DFT results

C17H23NO4 (P1, triclinic)
functional: r2SCAN+rVV10
effective mass of electrons: 2.20 m_0

As2 Li3 Tb1 (P-3m1, trigonal)
functional: DFT-r2SCAN
cell volume per atom: 17.5 Å³ per atom

Co2 Mn2 N8 P1 Si3 (P-4, tetragonal)
functional: DFT-r2SCAN
maximum local moment m_max: 3.79 μ_B
magnetisation μ0M: 0.00 T
FM stabilisation energy against the most favourable competing order: -182 meV per magnetic atom

Pb4 S1 Se2 Te1 (Cm, monoclinic), -1% uniaxial deformation along [001]
functional: PET-MAD-S 1.6 (machine-learned potential)
remark: without LO-TO splitting
ω_max(Γ): 170 1/cm

As2 O8 Sr1 Ti1 (C2/m, monoclinic), holes
functional: r2SCAN+SOC
Seebeck coefficient S at T = 300 K and doping concentration 1e+18 cm⁻³: 704 μV/K
Seebeck coefficient S at T = 300 K and doping concentration 1e+19 cm⁻³: 506 μV/K
Seebeck coefficient S at T = 300 K and doping concentration 1e+20 cm⁻³: 309 μV/K
Seebeck coefficient S at T = 300 K and doping concentration 1e+21 cm⁻³: 122 μV/K

Ge3 La3 Ru2 (C2/m, monoclinic), in the La3Ru2Sn3 lattice
functional: DFT-r2SCAN
N(E) within ~0.2 eV of EF: 0.395 states/eV per atom
Voigt–Reuss–Hill shear modulus: 26.38 GPa
modulus of elasticity (Hill average): 65.50 GPa
ν_VRH: 0.241
longitudinal acoustic velocity (polycrystalline average): 3.409 km/s
transverse wave speed cT in a polycrystalline solid: 1.990 km/s

Fe1 Ni4 Pd4 (I4/mmm, tetragonal), biaxial ε∥ = +1.5%, (110) plane
functional: PBEsol+DMFT
maximum long-time d-shell magnetic moment in the paramagnetic phase: 2.931 μ_B
largest equal-time local magnetic moment of any d shell: 3.046 μ_B

Ca5 Ge3 O11 (P-1, triclinic), Ca-on-Ge antisite defect (CaGe), 2i site at (0.45, 0.43, 0.27), under the growth conditions most favorable for the defect
functional: r2SCAN with HSE06 band edges
remark: further charges may be stable
energy of formation for net charge +3 with the electron chemical potential at the VBM: 0.82 eV
energy of formation for net charge +2 with the electron chemical potential at the VBM: 1.10 eV
energy of formation for net charge +1 with the electron chemical potential at the VBM: 2.48 eV
energy of formation for net charge 0 with the electron chemical potential at the VBM: 4.01 eV
energy of formation for net charge -1 with the electron chemical potential at the VBM: 5.47 eV
energy of formation for net charge -2 with the electron chemical potential at the VBM: 8.25 eV

Cu1 Ga4 Pd1 (I4/mcm, tetragonal)
functional: DFT-r2SCAN
free-carrier plasma frequency: 6.77 eV
rms electron group velocity at EF: 8.57 ×10⁵ m/s
interconnect figure of merit ρλ: 9.67 ×10⁻¹⁶ Ω m²
ωp,min: 6.76 eV
maximum plasma frequency: 6.80 eV
best-axis ρλ: 9.50 ×10⁻¹⁶ Ω m²

Hg3AsS4Cl (P63mc)
functional: DFT-r2SCAN
electric field gradient (EFG) Vzz at arsenic nuclei: -17.1 ×10²¹ V/m²
electric field gradient asymmetry η at the arsenic nucleus: 0.00
As NQCC (absolute value): 129 MHz
highest nuclear quadrupole resonance frequency of arsenic: 64.4 MHz
electric field gradient (EFG) Vzz at chlorine nuclei: 0.71 ×10²¹ V/m²
electric field gradient asymmetry η at the chlorine nucleus: 0.00

GaSb/Ga0.0625Al0.9375Sb heterojunction, pseudomorphic on In0.0625Al0.9375Sb(001)
functional: HSE06+SOC
band offset CBM(second layer) − CBM(first layer): 0.556 eV
band offset VBM(first layer) − VBM(second layer): 0.482 eV
theoretical bandgap of the first layer: 0.417 eV
theoretical bandgap of the second layer: 1.45 eV

Co1 Ni1 Pd1 (C2/m, monoclinic)
functional: PET-OMat-S (machine-learned potential)
cell volume per atom: 12.5 Å³ per atom